First-principles data

formula, symmetry, theory, AMSET hole drift mobility at T = 600 K [cm² V⁻¹ s⁻¹], maximum p-type power factor at 600 K from AMSET [μW/(cm K²)], Seebeck coefficient calculated with AMSET at 600 K and a hole concentration of 10¹⁹ cm⁻³ [μV K⁻¹], peak p-type ZT at 600 K with an assumed lattice thermal conductivity, second-best-axis μp at 600 K computed with AMSET [cm² V⁻¹ s⁻¹], Fröhlich scattering rate for holes in the pristine material at 600 K [per ps]
SnBeCu₂S₄, I-42m, "AMSET without the carriers' screening of phonons (r2SCAN's bands fitted to HSE06's, with spin-orbit coupling)", 30, 20.7, 433, 0.75, 31, 69.1
SbS₂, C2/m, "AMSET without the carriers' screening of phonons (r2SCAN's bands fitted to HSE06's, with spin-orbit coupling)", 14, 11.2, 398, 0.46, 20, 249.0
chalcopyrite AlCuSe₂, I-42d, "AMSET without the carriers' screening of phonons (r2SCAN's bands fitted to HSE06's, with spin-orbit coupling)", 19, 19.1, 436, 0.60, 18, 92.4
HfSe₂, P-3m1, "AMSET without the carriers' screening of phonons (r2SCAN's bands fitted to HSE06's, with spin-orbit coupling)", 20, 8.8, 330, 0.34, 14, 195.4